Calculated properties

| Crystal | Symmetry | Functional | Spin part of the magnetisation [T] |
|---|---|---|---|
| orthorhombic MnFe₂Sn₃ | Cmmm, #65 | r2SCAN + SOC | 0.79 |
| tetragonal MnGe₂O₆ | P4₂/mnm, #136 | r2SCAN + SOC | 0.42 |
| cubic Hf₄Fe₇Si₆ | Im-3m, #229 | r2SCAN + SOC | 0.28 |
| cubic NbV₄Sn | F-43m, #216 | r2SCAN + SOC | 0.12 |
| monoclinic Ni₂Rh₂Zn | C2/m, #12 | r2SCAN + SOC | 0.45 |
| triclinic Y₄MgMn₃O₁₂ | P-1, #2 | r2SCAN + SOC | 0.58 |
| hexagonal Eu(SH)Br | P6₃mc, #186 | r2SCAN + SOC | 0.79 |
| orthorhombic LaMnC₂ | Amm2, #38 | r2SCAN + SOC | 0.46 |
| tetragonal MnNi₁₅Sb₄ | P4/mmm, #123 | r2SCAN + SOC | 0.32 |
| monoclinic NiVSe₄ | Cm, #8 | r2SCAN + SOC | 0.13 |
| rhombohedral EuMn(CO₃)₂ | R-3, #148 | r2SCAN + SOC | 0.19 |
| trigonal Ba₂CuZnO₂Se₂ | P3m1, #156 | r2SCAN + SOC | 0.05 |